Computed values

Ca6SO2I6 (P-31m) by rVV10 → unit-cell volume (Z = 1) 433.1 Å³
Bi2 Ge2 S5 (No. 164) by vdW-DF3-opt2 → volume of the conventional unit cell 209.2 Å³, number of atoms in the cell 9
Cu1 Pd2 Sn1 (No. 123) by r2SCAN → cell volume V (4 atoms) 61.39 Å³
NaCl-type AgI by PBEsol → conventional cell volume 214.3 Å³, number of formula units Z 4
CdZn5 (P-62m) by r2SCAN → cell volume 93.45 Å³, number of formula units Z 1
Li1 Ni6 O7 (No. 12) by r2SCAN → conventional cell volume (28 atoms) 245.8 Å³
C4 Hf3 Nb1 (No. 221) by PBE → volume of the conventional unit cell (Z = 1) 97.43 Å³, volume per atom 12.18 Å³
Si1 Ta2 (No. 140) by r2SCAN+rVV10 → volume of the conventional unit cell (Z = 4) 190.8 Å³
K4 Si23 (No. 223) by r2SCAN+rVV10 → volume of the unit cell (54 atoms) 1084 Å³
C16H6F4N4 (No. 14) by r2SCAN+rVV10 → unit cell volume (60 atoms) 627.0 Å³, volume per atom 10.45 Å³
Cs1 H1 (No. 63) by r2SCAN → unit cell volume (Z = 4) 238.2 Å³
KNiO2 (I-42d) by r2SCAN → unit cell volume 224.3 Å³, number of formula units Z 4, volume per atom 14.02 Å³
MgInGa4S8 (F-43m) by PBEsol → unit cell volume 1109 Å³, number of atoms in the cell 56
Cd (No. 139) by r2SCAN → unit cell volume (2 atoms) 44.49 Å³
Ni2Ir4GaAl (P4/mmm) by PBEsol → volume of the unit cell 103.9 Å³, number of atoms in the cell 8
Au1 Co1 Ga3 (No. 156) by MACE-MPA-0 (machine-learned potential) → volume of the conventional unit cell (5 atoms) 79.68 Å³, volume per atom 15.94 Å³
Al2 O3 (No. 12) by r2SCAN → unit cell volume 538.0 Å³, number of atoms in the cell 50, volume per atom 10.76 Å³
Pb2ZrTiO6 (Pmm2) by PBEsol → volume of the unit cell (10 atoms) 137.9 Å³, volume per atom 13.79 Å³
weberite-type La3NbO7 (No. 62) by r2SCAN → unit cell volume (44 atoms) 666.2 Å³
Ni1 Si1 Sr1 (No. 129) by HSE06 → conventional cell volume 141.2 Å³, number of formula units Z 2, volume per atom 23.53 Å³
Ge5 N8 Zr1 (No. 82) by r2SCAN → cell volume (Z = 2) 337.5 Å³, volume per atom 12.05 Å³
Rb4 S1 Se1 (No. 123) by PBEsol → unit cell volume 238.8 Å³, number of formula units Z 1
Au2 C3 N3 Sc8 (No. 164) by r2SCAN → unit cell volume 226.9 Å³, number of formula units Z 1
Hg1 Se2 Zn1 (No. 160) by LDA → unit cell volume (hexagonal axes, 12 atoms) 297.7 Å³
LuMoC2 (P63/mmc) by PBEsol → cell volume 92.56 Å³, number of atoms in the cell 8, volume per atom 11.57 Å³
cubic perovskite SrTaO3 (No. 221) by revPBE → cell volume V 68.14 Å³, number of atoms in the cell 5, volume per atom 13.63 Å³
In2 N2 Nb1 Ti2 (No. 160) by r2SCAN → cell volume V (hexagonal axes, 21 atoms) 302.2 Å³
9R-Si (R-3m) by r2SCAN → unit cell volume (hexagonal axes, 18 atoms) 362.9 Å³, volume per atom 20.16 Å³
MgCd3Te3Se (R3m) by r2SCAN → volume of the unit cell (hexagonal axes, 24 atoms) 794.5 Å³
Ba2 Ca1 O1 Pb1 (No. 123) by revPBE+D3(BJ) → volume of the unit cell (Z = 1) 151.0 Å³, volume per atom 30.20 Å³
In5 P3 Te3 (No. 25) by r2SCANh → unit cell volume (11 atoms) 331.9 Å³
Ba1 O12 Ti6 (No. 148) by r2SCAN → unit cell volume (hexagonal axes, 57 atoms) 670.3 Å³